DFT results

* trigonal SnZn5Te6 (space group P3m1, trigonal): r2SCAN hole effective mass (harmonic mean over directions) 0.356 m0
* cubic gallium niobate (space group F-43m, cubic), on the lattice of AlNbO4: HSE06+BSE lowest direct exciton binding energy 2.347 eV, optical gap (lowest bright exciton) 4.572 eV, n at 589 nm including e–h interaction 1.697
* monoclinic LaTaN3 (space group Cm, monoclinic): r2SCAN stiffness matrix element C46 7.0 GPa
* In3Al2GaSb6 (space group P31m), +1.5% biaxial strain in the (0001) plane, other dimensions held: r2SCAN (remark: without LO-TO splitting) highest optical phonon frequency at Γ 295 1/cm